DFT results

With r2SCAN+U, we obtain for Na2PbNpBr8 (P2/m, monoclinic) a site moments (Np) of 3.00 μB.